When Ca₃ScRh₈ (R3m, No. 160) is calculated with DFT (r2SCAN), the unscreened Drude plasma frequency ħω_p is 4.43 eV, the minimum principal-axis bare plasma energy ħω_p,min is 4.25 eV, the first (lowest) plasmon energy is 9.92 eV, the LSPR quality factor −ε′/ε″ (λ = 633 nm) is 0.83, the solar absorptance of an opaque sample is 30 % and the fraction of daylight transmitted by a 10-nm-thick film is 21 %.
When Sc₅Se₈ (C2/m, No. 12) is calculated with r²SCAN+rVV10, the density of states at the Fermi level is 0.36 per eV per atom.
When BaRhF₅ (P2₁2₁2₁, No. 19) is calculated with DFT (r2SCAN), the average QTAIM charge of Ba is 1.77 e, the average QTAIM charge of Rh is 1.65 e and the average QTAIM charge of F is -0.68 e.
We ran DFT (r2SCAN) on a (010) slab of Ti₃WIr₂ (Cmmm, No. 65) (TiIr termination above TiW) and found that its surface energy is 2.4 J/m².
We ran DFT (r2SCAN) on Zr₈Cu (I4/mmm, No. 139) and found that its absorptive part of the interband relative permittivity at 3 eV is 17 and its absorptive part of the interband relative permittivity at 5 eV is 7.3.
When Ti substituting for V in VWSn (I4/mmm) (1 in 10) is calculated with hybrid DFT (HSE06), the electronic density of states near the Fermi level (within about 0.4 eV) is 0.545 states/eV per atom.
We ran DFT (r2SCAN) on Ba₂OsO₆ (P3̄m1, No. 164) and found that its lowest zone-center optical phonon frequency (negative if imaginary) is 91.72 cm-1, its mean high-frequency relative permittivity is 5.415 and its directionally averaged long-wavelength refractive index is 2.327.
When TaSbS4 (P2/m) is calculated with r²SCAN+rVV10, the average Bader volume per Ta atom is 12.3 Å3, the average Bader volume per Sb atom is 17.8 Å3 and the average Bader volume per S atom is 27.0 Å3.